{"formula": "HfZrNiCu", "sg": "Amm2", "xc": "r2SCAN", "nearest neighbours (Ni–Cu) [Å]": 2.58, "nearest neighbours (Hf–Ni) [Å]": 2.69, "nearest neighbours (Zr–Cu) [Å]": 2.70}
{"formula": "Ca6N2Te3", "sg": "R-3c, No. 167", "case": "300 K", "xc": "r2SCAN+rVV10", "cubic forces at classical thermal displacements percent of harmonic": 16, "four phonon percent of heat carrying phonons scattering": 5, "tunnelling percent of conductivity": 10}